## monoclinic Ac4IrCSeI (No. 12)
r²SCAN results
unit-cell volume (32 atoms): 1052 Å³

## cubic Ta2MoOs (No. 216)
r²SCAN results
volume of the unit cell (16 atoms): 259.0 Å³